r²SCAN run on Sc₂Pt₃In [P3̄m1] finished: interband ε_2 at 3 eV = 6.5, interband ε_2 at 5 eV = 12
r²SCAN run on Zr₂As [I4/mmm] finished: interband ε_2 at 3 eV = 11, interband ε_2 at 5 eV = 11
r²SCAN run on Au7Zn5 [C2/m] finished: interband ε_2 at 0.5 eV = 114, interband ε_2 at 0.75 eV = 75, interband ε_2 at 1 eV = 37, interband ε_2 at 1.25 eV = 18, interband ε_2 at 1.5 eV = 12, interband ε_2 at 2 eV = 12
r²SCAN+rVV10 run on La₄SiSbSe₂ [P2/m] finished: interband ε_2 at 3 eV = 7.8, interband ε_2 at 5 eV = 7.9
r²SCAN run on ZrTa [P4/nmm] finished: interband ε_2 at 0.5 eV = 101, interband ε_2 at 0.75 eV = 70, interband ε_2 at 1 eV = 46, interband ε_2 at 1.25 eV = 28, interband ε_2 at 1.5 eV = 27, interband ε_2 at 2 eV = 13
r²SCAN run on Pd₅ZnAl₂ [Pbam] finished: interband ε_2 at 3 eV = 9.6, interband ε_2 at 5 eV = 5.7
r²SCAN+rVV10 run on NaTlTe₂ [P6̄m2] finished: interband ε_2 at 0.5 eV = 14, interband ε_2 at 0.75 eV = 15, interband ε_2 at 1 eV = 14, interband ε_2 at 1.25 eV = 14, interband ε_2 at 1.5 eV = 12, interband ε_2 at 2 eV = 5.2
r²SCAN run on LaScAu₄In₂ [R3̄m] finished: interband ε_2 at 3 eV = 9.6, interband ε_2 at 5 eV = 8.0